Calculated properties

Task: estimate the the study of doping limits (r²SCAN+rVV10, against HSE06's band edges) result for SrLaInSeS3 (Pnma).
Answer: p-type dopability limit above the valence band edge 1.14 eV, n-type doping limit below the CBM 0.65 eV and minimum of the electron and hole doping limits 0.65 eV